{"formula": "Al7P6As", "sg": "R3m", "xc": "PBEsol", "V/N [Å3/atom]": 21}
{"formula": "CuAl2Se3S", "sg": "P1, no. 1", "xc": "r2SCAN", "plasma energy [eV]": 0.92, "RMS Fermi velocity [×10⁵ m/s]": 1.79, "electrical resistivity times electron MFP [×10⁻¹⁶ Ω m²]": 114, "lowest Drude plasma frequency [eV]": 0.82, "maximum plasma energy ħω_p [eV]": 0.99, "resistivity × MFP along the best axis [×10⁻¹⁶ Ω m²]": 102}
{"formula": "a-Si35Ge34Te31", "xc": "r²SCAN+rVV10", "remark": "a learned potential made the glass", "harmonic phonon specific heat at 500 K [J/g·K]": 0.324, "harmonic phonon specific heat at 600 K [J/g·K]": 0.328}
{"formula": "CsSn3As3", "sg": "Pnma", "xc": "HSE06", "calculated Eg [eV]": 1.4}